- Mg2PbCu2In2 (space group C2/m): BEEF-vdW (remark: doubtful: it includes the strain energy of another functional's geometry) energy of mixing from Mg3Cu2In2 and Pb3Cu2In2 in the Cmmm structure -5.013 meV/atom